{"formula": "YbNi2P2", "sg": "I4/mmm", "case": "(100) surface, 11.5 Å film", "xc": "MS-PBEl", "work function Φ [eV]": 3.89}
{"formula": "C8H8O2Se", "sg": "No. 2", "xc": "r²SCAN+rVV10", "energy above the convex hull [meV per atom]": 226, "cohesive energy per atom [eV/atom]": 4.85, "crystal density [g cm⁻³]": 1.96}
{"formula": "Sc3PtGa5", "sg": "P-62m", "xc": "PBEsol with spin–orbit coupling", "electrical resistivity at 300 K [μΩ cm]": 28.0}
{"formula": "Sr3Cu2Fe2O5S2", "sg": "No. 139", "xc": "r²SCAN", "bulk modulus B [GPa]": 105}
{"formula": "Li2C5O5·2H2O", "sg": "C2/c", "xc": "r²SCAN+rVV10", "monolayer thickness between outermost atomic centers [angstrom]": 6.84, "interlayer d-spacing of the bulk [angstrom]": 7.15, "min. interlayer contact length [angstrom]": 1.67}
{"formula": "Rb2Mg3Te4", "sg": "Pm", "xc": "r²SCAN+rVV10", "total magnetic moment per atom [μB/atom]": 0.00}
{"formula": "LaYZn2In2", "sg": "P-3m1", "xc": "r²SCAN", "La-5d N(E_F) per eV per La atom": 1.32, "La-4f N(E_F) per eV per La atom": 0.054, "Y-4d N(E_F) per eV per Y atom": 0.99, "Zn-3d N(E_F) per eV per Zn atom": 0.016, "In-5s N(E_F) per eV per In atom": 0.007, "In-5p N(E_F) per eV per In atom": 0.33}
{"formula": "C12H16N2O5S", "sg": "No. 2", "xc": "HSE06", "calculated bandgap energy [eV]": 4.56}
{"formula": "C4H6N2O", "sg": "No. 15", "xc": "r²SCAN+rVV10 shifted to the HSE06 gap", "long-wavelength refractive index": 1.67, "optical permittivity ε_opt": 2.80, "refractive index at 589 nm": 1.70, "birefringence in the long-wavelength limit": 0.119, "birefringence value (Δn) at λ = 589 nm": 0.129, "Abbe coefficient": 39}
{"formula": "FeSi2", "sg": "Cmce", "case": "(001) surface, ending in Fe over 2 Si, from the bulk band edges", "xc": "r²SCAN", "valence band maximum below the vacuum level [eV]": 5.03, "experiment": "FeSi2 (β, Cmce): surface ionisation energy 4.71 eV (n-type epitaxial film, photoelectron threshold)"}
{"formula": "CaTiN2", "sg": "No. 129", "xc": "DD-r²SCANH", "calculated bandgap energy [eV]": 2.07}
{"formula": "La3Sc3As2S", "sg": "No. 8", "xc": "r²SCAN+rVV10", "remark": "doubtful: the cell and its end members may not have kept one structure", "mixing enthalpy with respect to C2/m Sc6As2S and C2/m La6As2S [meV per atom]": 28.57}
{"formula": "MgSc2SiO6", "sg": "No. 148", "xc": "MACE-MPA-0 (machine-learned potential)", "enthalpy of formation [eV/atom]": -3.20}
{"formula": "Sn5TeSe4", "sg": "No. 12", "xc": "HSE06 with spin–orbit coupling", "electrical conductivity per relaxation time σ/τ of the undoped material at 300 K [×10¹⁸ per Ω m s]": 0.31, "electrical conductivity per relaxation time σ/τ of the undoped material at 600 K [×10¹⁸ per Ω m s]": 3.0, "electrical conductivity per relaxation time σ/τ of the undoped material at 900 K [×10¹⁸ per Ω m s]": 8.0}
{"formula": "Tl3Sc3US8", "sg": "No. 166", "xc": "r²SCAN+rVV10", "electron effective mass for density of states calculations [m_e]": 7.2, "electron effective density of states (Nc) at 300 K [cm⁻³]": 4.9e+20, "splitting between the lowest CB and the next like-spin CB [eV]": 0.07, "hole mass [m_e]": 8.9, "density-of-states mass m_d* for holes [m_e]": 5.6, "N_v at 300 K [cm⁻³]": 3.3e+20}
{"formula": "BaSr2AlO4F", "sg": "No. 140", "case": "S_F center", "xc": "r²SCAN with HSE06 band edges", "acceptor level (-1/0) above E_v [eV]": 1.02, "acceptor level (-1/0) below E_c [eV]": 5.09}
{"formula": "V7(PO4)6", "sg": "No. 2", "xc": "r²SCAN+U", "vanadium 3d occupation number per atom": 3.2, "vanadium 3d band centre (filled states only, valence band top at zero) [eV]": -2.33, "phosphorus 3p occupation number per atom": 1.0, "phosphorus 3p band centre (filled states only, valence band top at zero) [eV]": -7.98, "oxygen 2p occupation number per atom": 5.0, "oxygen 2p band centre (filled states only, valence band top at zero) [eV]": -5.74}
{"formula": "Ge2SiN4", "sg": "No. 148", "case": "Al_Si center", "xc": "r²SCAN, against HSE06's band edges", "E_A − E_V [eV]": 0.99, "ionization energy of the deepest defect level, measured from the nearer band edge [eV]": 0.99, "photon energy at the acceptor emission maximum [eV]": 2.80, "classical capture barrier [eV]": 2.62}
{"formula": "V6CN3", "sg": "No. 146", "xc": "r²SCAN", "vanadium 3d occupation number per atom": 3.7, "band center ε_3d − E_F of occupied V states [eV]": -2.79, "carbon 2p occupation number per atom": 3.3, "band center ε_2p − E_F of occupied C states [eV]": -4.75, "nitrogen 2p occupation number per atom": 4.1, "band center ε_2p − E_F of occupied N states [eV]": -6.33}
{"formula": "HfZrNiRh", "sg": "No. 216", "xc": "r²SCAN", "bare conduction-electron plasma energy E_p [eV]": 5.71, "energy of the lowest-lying plasmon [eV]": 12.31, "Q_LSP (−ε′/ε″) at 633 nm": 0.49, "solar-weighted absorptance of an optically thick sample [%]": 39, "daylight transmittance of a 10 nm film [%]": 44, "⟨ε_2^inter⟩ (800–2500 nm)": 27}
{"formula": "ZnTiGa2", "sg": "No. 123", "case": "using the MgTiGa2 cell parameters", "xc": "PET-MAD-S 1.6 (machine-learned potential)", "min. optical phonon freq. at Γ (imag. as negative) [cm^-1]": 114.7}
{"formula": "Li2AgAuHfS4", "sg": "No. 23", "xc": "PBEsol", "enthalpy of formation [eV/atom]": -0.94}
{"formula": "YAgSeS", "sg": "P21", "xc": "r²SCAN", "volume [Å³/atom]": 23.2}
{"formula": "Sr2Pt3Sn", "sg": "No. 166", "case": "using the Sr2Rh3Sn cell parameters", "xc": "r²SCAN", "electrical resistivity at 300 K [μΩ cm]": 19.7}